Simulation summary

| Compound | Symmetry | Method | Result |
|---|---|---|---|
| Pt12Cu3Ga | P4/mmm | r²SCAN | energy above hull (E_hull) 19 meV/atom; atomisation energy per atom 5.37 eV per atom; total DOS at the Fermi energy 0.80 per eV per atom; band value of the electronic specific heat coefficient 30.2 mJ/(mol K²); calculated density 18.55 g/cc; E_form (SOC) -0.189 eV per atom |
| Sr2Ni4ZnAs3 | P-4m2 | r²SCAN | energy above hull (E_hull) 66 meV/atom; atomisation energy per atom 3.86 eV per atom; total DOS at the Fermi energy 0.55 per eV per atom; band value of the electronic specific heat coefficient 13.0 mJ/(mol K²); calculated density 6.86 g/cc |